| Formula | Symmetry | Functional | Remark | Result |
|---|---|---|---|---|
| Sr4Zn2SbAsBi2 | Cm | DFT (r2SCAN) | - | ΔE_f -0.96 eV atom⁻¹ |
| Mg3MnTe4 (magnesium manganese telluride) | Pmn21 | hybrid DFT (HSE06) | - | theoretical band-gap energy 3.28 eV |
| Cu3TaTe2S2 | Cmm2 | DFT (r2SCAN) | signs depend on the cell's orientation | linear electro-optic coefficient r51 -1.65 pm/V; linear electro-optic coefficient r33 1.51 pm/V; linear electro-optic coefficient r13 -1.02 pm/V; linear electro-optic coefficient r23 0.28 pm/V; linear electro-optic coefficient r42 0.17 pm/V |
| RbPrNb2O7 (rubidium praseodymium niobium oxide) | Imma | DFT (r2SCAN) | - | D_calc 5.22 g cm⁻³ |
| Al2O3(0001) [R-3c] with a ZrTe2(0001) [P-3m1] overlayer | - | r2SCAN+rVV10 | - | minimum interfacial distance 3.09 Å; interface dipole -0.528 eV |
| C4SiTiW2 | P3m1 | DFT (r2SCAN) | - | unit cell dimension a 3.203 Å; c 11.01 Å |
| KHgO (potassium mercury oxide) | C2/m | DFT (PBEsol) | - | D_calc 5.711 g cm⁻³; mean nearest-neighbour (NN) spacing 2.397 Å; unit cell dimension a 16.45 Å; lattice parameter b 3.521 Å; c 5.428 Å; β (conventional cell) 108.9 deg |
| C15H20O4 | P21 | r2SCAN+rVV10 | - | mean net atomic charge of C from Bader analysis 0.23 e; mean net atomic charge of H from Bader analysis 0.06 e; mean net atomic charge of O from Bader analysis -1.19 e |
| Fe2Si3 (iron silicide) | P-4c2 | DFT (r2SCAN) | - | electron effective mass in the ab plane 1.8 m_0; electron m* (∥ c) 4.5 m_0 |
| K2Li2IrO4 (potassium lithium iridium oxide) | C2/m | DFT (r2SCAN) | - | electron density-of-states effective mass 3.1 m_0; CB effective density of states at 300 K 1.4e+20 cm^-3; ΔE to next CB (same spin) 2.23 eV; separation between the spin-up and spin-down conduction band minima 1.83 eV; hole mass 2.6 m_0; density-of-states mass m_d* for holes 3.7 m_0 |
| YRhPtSi2 (yttrium rhodium platinum silicide) | P4/nmm | DFT (r2SCAN) | - | minimum Rh–Si interatomic distance 2.41 Å; minimum Pt–Si interatomic distance 2.42 Å; minimum Y–Pt interatomic distance 3.13 Å |
| Ca2FeBiO6 | C2/m | hybrid DFT (HSE06) | not the ground state; doubtful | theoretical band-gap energy 1.27 eV |